DFT results

| formula | space group | theory | result |
|---|---|---|---|
| KRbSe3Sn | #2 | r2SCAN+rVV10 | Rb 4p electron count per atom (filled states) 6.0; barycentre of the filled part of the Rb 4p band referenced to the valence band edge Ev -10.11 eV; K 3p electron count per atom (filled states) 6.0; barycentre of the filled part of the K 3p band referenced to the valence band edge Ev -12.96 eV; Sn 5s electron count per atom (filled states) 1.2; barycentre of the filled part of the Sn 5s band referenced to the valence band edge Ev -7.49 eV |
| Hf6ZnGa | P4/mmm | r2SCAN | Hf 5d electron count per atom (filled states) 3.2; occupied Hf 5d band centre relative to EF -1.67 eV; Zn 3d electron count per atom (filled states) 9.9; occupied Zn 3d band centre relative to EF -6.98 eV; Ga 4s electron count per atom (filled states) 1.1; occupied Ga 4s band centre relative to EF -7.03 eV |
| Au6In2Ga | P-3m1 | r2SCAN | Ga 4s electron count per atom (filled states) 1.4; occupied Ga 4s band centre relative to EF -6.70 eV; Ga 4p electron count per atom (filled states) 2.1; occupied Ga 4p band centre relative to EF -4.28 eV |
| GeSi | P-3m1 | r2SCAN | Ge 4s electron count per atom (filled states) 1.3; barycentre of the filled part of the Ge 4s band referenced to the valence band edge Ev -9.57 eV; Ge 4p electron count per atom (filled states) 2.7; barycentre of the filled part of the Ge 4p band referenced to the valence band edge Ev -3.97 eV; Si 3p electron count per atom (filled states) 2.8; barycentre of the filled part of the Si 3p band referenced to the valence band edge Ev -4.19 eV |
| Cu2KP2Y | #164 | r2SCAN | K 3p electron count per atom (filled states) 6.0; occupied K 3p band centre relative to EF -15.20 eV; Y 4d electron count per atom (filled states) 2.1; Cu 3d electron count per atom (filled states) 9.7; occupied Cu 3d band centre relative to EF -3.55 eV; P 3p electron count per atom (filled states) 4.3 |
| Pd4SiAs | Pnma | r2SCAN | As 4p electron count per atom (filled states) 3.5; occupied As 4p band centre relative to EF -4.66 eV |
| Al2CaIrPt | #129 | r2SCAN | Ir 5d electron count per atom (filled states) 8.3; occupied Ir 5d band centre relative to EF -2.64 eV; Pt 5d electron count per atom (filled states) 9.2; occupied Pt 5d band centre relative to EF -3.93 eV; Al 3p electron count per atom (filled states) 2.2; occupied Al 3p band centre relative to EF -3.48 eV |
| AuBa2Ga5 | #63 | r2SCAN | Ga 4p electron count per atom (filled states) 2.4; occupied Ga 4p band centre relative to EF -2.64 eV |